Simulation summary

Cs2RbCrO4 (C2)
functional: r2SCAN+U shifted to the HSE06 gap
calculated onset energy in excess of the band gap Eg: 0.12 eV
direct absorption edge (α = 10 μm⁻¹): 4.99 eV
α_dir(589 nm): 0.00 per μm
limiting efficiency of a 0.5-micrometre-thick solar cell based on the direct absorption spectrum: 5.3 %

Ba5Sb2OS (P4/mmm)
functional: r2SCAN+rVV10 shifted to the HSE06 gap
calculated onset energy in excess of the band gap Eg: 0.03 eV
direct absorption edge (α = 10 μm⁻¹): 1.98 eV
α_dir(589 nm): 12 per μm
limiting efficiency of a 0.5-micrometre-thick solar cell based on the direct absorption spectrum: 30.8 %

CuInSnSe4 (Imma)
functional: r2SCAN+rVV10 shifted to the HSE06 gap
calculated onset energy in excess of the band gap Eg: 0.32 eV
direct absorption edge (α = 10 μm⁻¹): 1.51 eV
α_dir(589 nm): 14 per μm
limiting efficiency of a 0.5-micrometre-thick solar cell based on the direct absorption spectrum: 12.5 %

PbFePuO6 (P-31c)
functional: r2SCAN+U shifted to the HSE06 gap
calculated onset energy in excess of the band gap Eg: 0.06 eV
direct absorption edge (α = 10 μm⁻¹): 2.32 eV
α_dir(589 nm): 0.00 per μm
limiting efficiency of a 0.5-micrometre-thick solar cell based on the direct absorption spectrum: 19.5 %